2H-tungsten ditelluride was studied in r2SCAN+rVV10, where its magnetic moment equals 0.00 μB/formula unit.